DFT results

Formula & Symmetry & Functional & Remark & Result \\
\hline
Cs$_2$Al$_2$As$_2$S & #12 & PBEsol & - & cell volume 402.3 Å³; number of formula units Z 2; volume per atom 28.74 Å³ \\
Mn$_6$VSi$_{11}$O$_{30}$ & #1 & r2SCAN+U & - & cell volume (Z = 1) 471.4 Å³ \\
CaYRh$_2$Ga & #44 & r2SCAN & - & cell volume 200.8 Å³; number of formula units Z 2; volume per atom 20.08 Å³ \\
Fe$_2$Pt$_3$PdNi$_2$ & #25 & PET-OMat-S (machine-learned potential) & - & cell volume (Z = 1) 109.1 Å³; volume per atom 13.64 Å³ \\
TiNbO4 & I-4m2 & PBEsol & doubtful: it relaxed to a cell whose proportions differ from the given one's by over 8% & cell volume (Z = 2) 145.5 Å³ \\
Mo16Ni31Ru & Fmm2 & r2SCAN & - & cell volume 2323 Å³; number of formula units Z 4 \\
In$_2$BP$_3$O$_{12}$ & #176 & r2SCAN+D3 & - & cell volume 448.9 Å³; number of atoms in the cell 36; volume per atom 12.47 Å³ \\
TiPt$_2$CoGe$_2$ & #187 & r2SCAN & doubtful & cell volume (Z = 1) 88.41 Å³ \\
RbPt$_2$F$_{11}$ & #72 & r2SCAN & - & cell volume (Z = 4) 1003 Å³ \\
LaRh$_3$CuP & #187 & r2SCAN & - & cell volume 98.04 Å³; number of atoms in the cell 6; volume per atom 16.34 Å³ \\
Al2B5 & P63/mmc & r2SCAN & - & cell volume (Z = 2) 125.9 Å³ \\
LiNd$_2$HO$_3$ & #71 & r2SCAN & - & cell volume (14 atoms) 162.8 Å³ \\
trigonal BaSi$_2$ & #164 & MS0 & - & cell volume (3 atoms) 76.93 Å³ \\
tetragonal Ru$_2$USi$_2$ & I4/mmm, No. 139 & r2SCAN & not the ground state; doubtful & cell volume (10 atoms) 165.7 Å³ \\
ZrMoCrN$_3$ & #44 & PET-OMat-S (machine-learned potential) & - & cell volume 125.4 Å³; number of atoms in the cell 12 \\
SiTe$_2$ & #14 & r2SCAN+rVV10 & - & cell volume (Z = 4) 404.2 Å³; volume per atom 33.68 Å³ \\
Li$_2$BaSrH$_6$ & #123 & PET-OMat-S (machine-learned potential) & - & cell volume 119.8 Å³; number of atoms in the cell 10 \\
Sc2BiSbO8 & Cmmm & PBEsol & - & cell volume 297.4 Å³; number of atoms in the cell 24; volume per atom 12.39 Å³ \\
Cd$_2$Mg$_3$S$_3$Se$_2$ & #44 & r2SCAN & - & cell volume 500.5 Å³; number of formula units Z 2; volume per atom 25.02 Å³ \\
PtZn2 & I4/mmm & SCAN & - & cell volume (Z = 2) 83.95 Å³ \\
chalcopyrite CdSiAs$_2$ & #122 & MS2 & - & cell volume 379.5 Å³; number of formula units Z 4 \\
CaPd2Al & Pmmn & PET-OMat-S (machine-learned potential) & - & cell volume (Z = 2) 164.0 Å³ \\
Na$_2$AgAuO$_2$ & #69 & HSEsol & - & cell volume 802.6 Å³; number of formula units Z 8 \\
K$_3$Cl$_2$Br & #139 & PBE+D3(BJ) & - & cell volume (12 atoms) 392.3 Å³ \\
Bi$_2$O$_2$Te & #139 & MACE-MPA-0 (machine-learned potential) & - & cell volume (Z = 2) 205.7 Å³ \\
KInGeTe$_4$ & #82 & r2SCAN & - & cell volume 542.6 Å³; number of formula units Z 2 \\
MgCdS2 & P3m1 & PBE+D4 & - & cell volume 94.91 Å³; number of formula units Z 1; volume per atom 23.73 Å³ \\
Pd$_7$AuP$_2$ & #139 & r2SCAN & - & cell volume 306.4 Å³; number of formula units Z 2 \\
MnAlSi & Pnma & HSE06 & - & cell volume 140.6 Å³; number of atoms in the cell 12 \\
Ge$_4$SeS$_3$ & #160 & rVV10 & - & cell volume (hexagonal axes, 24 atoms) 544.7 Å³ \\
BaCa3O4 & Cmmm & r2SCAN & - & cell volume 250.7 Å³; number of atoms in the cell 16 \\
BaSiO$_3$ & #99 & r2SCAN+rVV10 & - & cell volume 61.90 Å³; number of atoms in the cell 5 \\